Simulation summary

RaTe, (110) film, about 13 Å thick, with Ba for the outermost Ra by HSE06 -> ionization potential 4.3 eV
Hg₃Cd₄Te₆I₂(010) surface (Cm) by r2SCAN+rVV10 -> surface ionization energy 5.3 eV
barium tantalum oxide Ba₂Ta₂O₇ (Cmcm), (010) slab, 2 O termination above Ba, from the bulk band edges by HSE06 -> surface ionization energy 8.1 eV
InGa3Sb4 (P-43m), (100) surface, ending in half a plane of Ga over 2 Sb, from the bulk band edges by r2SCAN+rVV10 -> surface ionization energy 4.5 eV
Cs2Ge2Se5 (C2/c), (110) surface, ending in Se over Cs, from the bulk band edges by r2SCAN+rVV10 -> surface ionization energy 5.2 eV
lanthanum manganese osmium oxide La₅MnOs₃O₁₆ (P-1), (010) slab, O termination above O, O, La, LaOs, La, O, O, 2 O, O, 2 O and Os, from the bulk band edges by r2SCAN+U -> surface ionization energy 4.1 eV
Ca₂TeO₅(100) surface (C2/c), Ca termination above 2 O, from the bulk band edges by r²SCAN -> surface ionization energy 4.4 eV
wurtz-stannite AgCd₂GaSe₄(110) surface (Pmn2₁), Ag termination above Se, from the bulk band edges by HSE06 -> surface ionization energy 6.1 eV
RbNiInCl6 (P312), (11-20) surface, 6.3 Å film by PBEsol -> surface ionization energy 6.3 eV
K2AgBi (Cmcm), (110) surface, ending in K over Bi, from the bulk band edges by r2SCAN+rVV10 -> surface ionization energy 2.7 eV
aluminum titanium oxide Al₄TiO₈ (C2/m), (71-1) slab, AlO₂ (out of Al₄TiO₈) termination above Al₃TiO₆ (out of Al₄TiO₈) and Al₄TiO₈, from the bulk band edges by HSE06 -> surface ionization energy 8.6 eV
calcium iridium phosphide CaIr₂P₂ (P3₂21), (0001) slab, half a plane of Ir termination above P, from the bulk band edges by r²SCAN -> surface ionization energy 4.3 eV
KNaSO4 (P-3m1), (01-12) surface, ending in 2 O over O, from the bulk band edges by r²SCAN -> surface ionization energy 5.6 eV
CuC₄ONH₇Cl(010) surface (C2/m), 2 H termination above Cl, from the bulk band edges by HSE06 -> surface ionization energy 6.4 eV
Ni₃Mo₂O₈(TeO₃) (C2/m), (001) slab, 2 O termination above O, from the bulk band edges by r2SCAN+U -> surface ionization energy 7.8 eV
yttrium gallium fluoride YGaF₆ (Fm-3m), (001) slab, film thickness 4.1 Å by BLYP -> surface ionization energy 7.6 eV